First-principles data

CrMnRh₂ (Cmmm, No. 65) | DFT-r2SCAN | E_coh: 4.69 eV/atom | electronic density of states at the Fermi level N(E_F): 0.87 per eV per atom | band value of the electronic specific heat coefficient: 8.24 mJ/(mol K²) | volumetric mass density: 9.55 g/cm^3
CsAuCmTe₃ (Cmcm, No. 63) | r2SCAN+rVV10 | E above hull: 42 meV per atom | E_coh: 3.75 eV/atom | electronic density of states at the Fermi level N(E_F): 0.48 per eV per atom | band value of the electronic specific heat coefficient: 1.35 ×10⁻⁴ k_B/K per atom | volumetric mass density: 7.52 g/cm^3 | net magnetisation: 0.00 μB per formula unit
PdNiGe (P4/nmm, No. 129) | PBEsol+DMFT | coefficient of the T-linear term in the electronic heat capacity: 1.212 mJ/(mol K²)
TiNbCo5Ni (Pmm2) | PBEsol+DMFT | coefficient of the T-linear term in the electronic heat capacity: 35.464 mJ/(mol K²)
BaLa₂Sb₂ (P4/mbm, No. 127) | r2SCAN+rVV10 | E above hull: 110 meV per atom | E_coh: 4.44 eV/atom | electronic density of states at the Fermi level N(E_F): 0.76 per eV per atom | band value of the electronic specific heat coefficient: 8.95 mJ/(mol K²) | volumetric mass density: 6.27 g/cm^3 | heat of formation with spin-orbit effects included: -1.185 eV/atom
BaAu6Sb2 (P4/mmm) | DFT-r2SCAN | E above hull: 62 meV per atom | E_coh: 3.38 eV/atom | electronic density of states at the Fermi level N(E_F): 0.25 per eV per atom | band value of the electronic specific heat coefficient: 5.22 mJ/(mol K²) | volumetric mass density: 12.34 g/cm^3 | heat of formation with spin-orbit effects included: -0.302 eV/atom
MgNb₄S₈ (P6₃/mmc, No. 194) | DFT-r2SCAN | E above hull: 0.0 meV per atom | E_coh: 5.31 eV/atom | electronic density of states at the Fermi level N(E_F): 0.35 per eV per atom | band value of the electronic specific heat coefficient: 10.7 mJ/(mol K²) | volumetric mass density: 4.31 g/cm^3
amorphous Ni₈₀Si₂₀ | DFT-r2SCAN (remark: a learned potential made the glass; some cells are partly ordered) | vibrational entropy (300 K): 3.39 k_B per atom | zero-point energy (ZPE): 40.7 meV per atom
InTaS2 (P-6m2) | DFT-r2SCAN | E above hull: 0.0 meV per atom | E_coh: 5.07 eV/atom | electronic density of states at the Fermi level N(E_F): 0.34 per eV per atom | band value of the electronic specific heat coefficient: 3.20 mJ/(mol K²) | volumetric mass density: 7.14 g/cm^3 | heat of formation with spin-orbit effects included: -1.004 eV/atom
TaMo₄S₁₀ (P1, No. 1) | r2SCAN+rVV10 | E above hull: 1 meV per atom | E_coh: 5.24 eV/atom | electronic density of states at the Fermi level N(E_F): 0.23 per eV per atom | band value of the electronic specific heat coefficient: 8.1 mJ/(mol K²) | volumetric mass density: 5.42 g/cm^3 | heat of formation with spin-orbit effects included: -1.032 eV/atom
amorphous Fe₆₁B₂₀P₁₉ | DFT-r2SCAN (remark: a learned potential made the glass) | vibrational entropy (300 K): 2.83 k_B per atom | zero-point energy (ZPE): 52.6 meV per atom
CoNi₃SiGe (P6̄m2, No. 187) | PBEsol+DMFT | coefficient of the T-linear term in the electronic heat capacity: 13.812 mJ/(mol K²)
B2 RuAl, uniaxial [001] strain of -3.6% | PBEsol+DMFT | coefficient of the T-linear term in the electronic heat capacity: 4.310 mJ/(mol K²)
MgLaNi₂As₂ (P3̄m1, No. 164) | PBEsol+DMFT | coefficient of the T-linear term in the electronic heat capacity: 8.490 mJ/(mol K²)
CH₃NH₃AsO₂·H₂O (P2₁, No. 4) | r2SCAN+rVV10 | C_V at 50 K: 36 J/(mol K) | C_V at 100 K: 76 J/(mol K) | C_V at 200 K: 118 J/(mol K) | C_V at 298 K: 147 J/(mol K) | C_V at 600 K: 214 J/(mol K) | C_V at 1000 K: 265 J/(mol K)
CaYRh₂ (P4/mmm, No. 123) | PBEsol+DMFT | coefficient of the T-linear term in the electronic heat capacity: 3.312 mJ/(mol K²)
MnVO₄ (C2/m, No. 12) | a learned potential, harmonic, at constant volume, on a structure that the potential relaxed and DFT didn't | lattice specific heat C_v at 298 K (harmonic phonons, ML potential): 108.0 J/(mol K)
SrPt₂ZnIn (I4̄m2, No. 119) | DFT-r2SCAN | E above hull: 54 meV per atom | E_coh: 4.17 eV/atom | electronic density of states at the Fermi level N(E_F): 0.39 per eV per atom | band value of the electronic specific heat coefficient: 4.60 mJ/(mol K²) | volumetric mass density: 10.2 g/cm^3 | heat of formation with spin-orbit effects included: -0.732 eV/atom
BaZn2Si2 (I4/mmm) | DFT-r2SCAN | electronic heat capacity: 0.5 J/(mol K)
Ru₂Co₂Ni (I4mm, No. 107) | PBEsol+DMFT | coefficient of the T-linear term in the electronic heat capacity: 30.210 mJ/(mol K²)
HfRu2In (Fm-3m) | PBEsol+DMFT | coefficient of the T-linear term in the electronic heat capacity: 10.852 mJ/(mol K²)
YV₅Co₃ (Pmm2, No. 25) | PET-OMat, harmonic, at constant volume, on a structure that the potential relaxed and DFT didn't | lattice specific heat C_v at 298 K (harmonic phonons, ML potential): 207.0 J/(mol K)
Ba₆TeS₅ (C2/m, No. 12) | r2SCAN+rVV10 | phonon entropy at 50 K: 74 J/(mol K) | phonon entropy at 100 K: 202 J/(mol K) | phonon entropy at 200 K: 380 J/(mol K) | phonon entropy at 298 K: 494 J/(mol K) | phonon entropy at 600 K: 700 J/(mol K) | phonon entropy at 1000 K: 852 J/(mol K)
Sc₅Mg₂Pt₂Ag (P4/mbm, No. 127) | DFT-r2SCAN | E above hull: 54 meV per atom | E_coh: 4.41 eV/atom | electronic density of states at the Fermi level N(E_F): 0.59 per eV per atom | band value of the electronic specific heat coefficient: 13.8 mJ/(mol K²) | volumetric mass density: 5.91 g/cm^3 | heat of formation with spin-orbit effects included: -0.630 eV/atom